DFT (r2SCAN) run on MnNiAs (space group P-62m) finished: cell volume = 123.1 Å³, number of formula units Z = 3
DFT (r2SCAN) run on Ba2CaB18 (space group P4/mmm) finished: cell volume = 226.4 Å³, number of formula units Z = 1
PET-MAD-S 1.6 (machine-learned potential) run on Li3Ag2AuAt6 (space group P31m) finished: cell volume = 450.4 Å³, number of atoms in the cell = 12
GFN1-xTB (tight binding) run on Sn2Si5C (space group P-42m) finished: cell volume (Z = 1) = 164.8 Å³
PET-OMat-S (machine-learned potential) run on ordered Rb0.5Na0.5MgAs (space group P4mm) finished: cell volume (6 atoms) = 166.2 Å³, volume per atom = 27.70 Å³
DFT-PBEsol run on AlMgZnSbO6 (space group R3) finished: cell volume (hexagonal axes, 30 atoms) = 303.5 Å³
hybrid DFT (HSE06) run on Ta2Co3Ru3 (space group Fmmm) finished: cell volume = 417.0 Å³, number of formula units Z = 4
BEEF-vdW run on ScCa2TaO6 (space group Fm-3m) finished: cell volume = 530.8 Å³, number of formula units Z = 4
DFT (r2SCAN) run on monoclinic NiP2 finished: cell volume (Z = 4) = 175.6 Å³
DFT (r2SCAN) run on eta-Mo4Ni2C finished: cell volume = 1418 Å³, number of atoms in the cell = 112
LAK run on Pb (space group Fm-3m) finished: cell volume (4 atoms) = 139.5 Å³
DFT-PBEsol run on RuNiGe2 (space group P4/mmm) finished: cell volume = 52.08 Å³, number of formula units Z = 1
SCAN+rVV10 run on Be3ZnTe4 (space group P-43m) finished: cell volume = 189.7 Å³, number of atoms in the cell = 8
PET-OMAD-S (machine-learned potential) run on W2MoSi6 (space group Fmmm) finished: cell volume = 480.3 Å³, number of atoms in the cell = 36
PET-MAD-S 1.6 (machine-learned potential) run on Zn3Ta2NbF18 (space group Immm) finished: cell volume = 766.6 Å³, number of formula units Z = 2
DFT (r2SCAN) run on LuNi5Sn (space group Pnma) finished: cell volume (28 atoms) = 383.3 Å³
PET-OMat-S (machine-learned potential) run on TaWMoAs3 (space group R3) finished: cell volume (hexagonal axes, 18 atoms) = 302.8 Å³, volume per atom = 16.82 Å³
DFT-PBEsol run on NaScIn2Cl6 (space group R3) finished: cell volume (hexagonal axes) = 801.0 Å³, number of formula units Z = 3
DFT-PBE run on CdSbS2Br (space group C2/m) finished: cell volume (Z = 4) = 516.4 Å³, volume per atom = 25.82 Å³
DFT-PBEsol run on Pb4Zn2Se3Te3 (space group C2/m) finished: cell volume = 660.3 Å³, number of atoms in the cell = 24
DFT-PBEsol run on V6CrRu (space group Cmmm) finished: cell volume (Z = 2) = 202.3 Å³
SevenNet-0 (machine-learned potential) run on LiScZn4Ge4 (space group P4mm) finished: cell volume (Z = 1) = 183.3 Å³
DFT (r2SCAN) run on Pb2FeSbO6 (space group Fm-3m) (remark: not the ground state) finished: cell volume = 509.0 Å³, number of formula units Z = 4, volume per atom = 12.72 Å³
DFT-PBEsol run on AuSn2In2 (space group C222) finished: cell volume = 488.4 Å³, number of formula units Z = 4